1. Cu2F4S2Sr3 [I4/mmm, No. 139]: optB86b-vdW net magnetic moment 0.00 μB/formula unit
2. BaSb2Sc2 [I4/mmm, No. 139]: r2SCAN+rVV10 net magnetic moment 1.79 μB/formula unit
3. CoGa3 [Cmmm, No. 65]: r²SCAN net magnetic moment 0.00 μB/formula unit
4. Ca5CdNi2 [I4/mcm, No. 140]: GGA-PBE net magnetic moment 0.00 μB/formula unit